DFT (r2SCAN) predicts that MgSn2O5 (space group C2/c) has a shear modulus G of 75 GPa and a Young modulus of 193 GPa.
DFT (PBEsol) predicts that trigonal CsInBiH (space group #156) has a ΔH_f of -0.26 eV atom⁻¹.
DFT (r2SCAN) gives γ-Li3PS4 (at 600 K) an intragrain lattice thermal conductivity along a for a grain size of 100 nm of 1.6 W/m·K, a single-grain lattice thermal conductivity κ_l (b axis, 100 nm grain) of 1.4 W/m·K and a c-axis lattice thermal conductivity of a single 100 nm grain of 2.0 W/m·K.
DFT (PBEsol) predicts that monoclinic Zn3Pt2Ga4 (space group #12) has a cell volume per atom of 15.7 Å³ per atom.
G0W0@r²SCAN gives tetragonal Ru2Si3 a smallest direct quasiparticle gap from G0W0 on top of r2SCAN of 0.78 eV and a minimum direct gap minus fundamental gap from G0W0 on top of r2SCAN of 0.00 eV. In the lab, it shows a band gap of 0.44 eV (tetragonal (high-temperature), high-temperature phase, from resistivity, resistivity vs temperature).
DFT (r2SCAN) predicts that monoclinic KVP2S7 (space group #5) (at 300 K) has a cubic anharmonic force as a percentage of the harmonic force at classical thermal displacements of 17, a percent 4-phonon contribution to τ⁻¹ of heat-carrying phonons of 30 and a wave-like tunneling share of κ_L in percent of 38.
DFT (r2SCAN) predicts that orthorhombic La2PdAg2 (space group #38) has a reflectivity at 450 nm of 39 %, a reflectivity at 550 nm of 45 %, a reflectivity at 633 nm of 54 % and a reflectivity at 650 nm of 55 %.
DD-RSH-CAM gives arsenopyrite-type FeAsSe a theoretical lowest direct bandgap of 0.924 eV. Experiment gives it a band gap of 0.6 eV (arsenopyrite type, ceramic, thermal gap, from resistivity at 600-900 K, resistivity vs temperature).